Calculated properties

HSE06 + spin-orbit coupling gives holes in Ag2HgSiSe2S2 (space group Fmm2) a highest power factor over relaxation time (300 K) of 8.5 ×10¹⁰ W/(m K² s), a highest power factor over relaxation time (600 K) of 22 ×10¹⁰ W/(m K² s) and a highest power factor over relaxation time (900 K) of 36 ×10¹⁰ W/(m K² s).

r²SCAN+rVV10 gives Ge0.15As0.18Se0.67 glass (remark: a learned potential made the glass; its conductivities tend to be high) a Cahill-Pohl minimum thermal conductivity at 300 K of 0.25 W/(m K), a Cahill-Pohl minimum thermal conductivity at high temperature of 0.25 W/(m K), a longitudinal speed of sound of 2.12 km/s and a transverse speed of sound of 1.13 km/s.

r²SCAN+rVV10 gives Hf2Te (space group C2/m, monoclinic) a shear modulus of 44 GPa and a Young's modulus of 113 GPa.

r²SCAN gives CoCrO3 (space group R-3, rhombohedral) a Neel temperature of 274 K, a mean field temperature of 394 K, a Curie Weiss temperature of -308 K, a magnon bandwidth of 71 meV and a fastest magnon speed of 23 km/s.

r²SCAN predicts that NbIrCo2 (space group P4/mmm) (+1.6% biaxial strain in the (110) plane, other dimensions held) has a lowest optical phonon at the zone centre (negative if imaginary) of 140.7 cm⁻¹, an electron-phonon coupling constant λ of 0.225 and an electrons' mean free path at 300 K of 11.62 nm.

r²SCAN gives Ta2MoCo9 (space group P4/mmm, tetragonal) an absorption of a small sphere in water (400 to 700 nm) of 6.6 μm²/μm³ and an absorption of a small sphere in water (700 to 1350 nm) of 2.1 μm²/μm³.

rev-vdW-DF2 gives InSbTe (space group Pnma) a volume of 34 Å³/atom.

r²SCAN+U predicts that CoCrTeO6 (space group P-31c, trigonal) has a log moment slope with log volume of -0.50 and a hydrostatic bulk modulus of 138 GPa.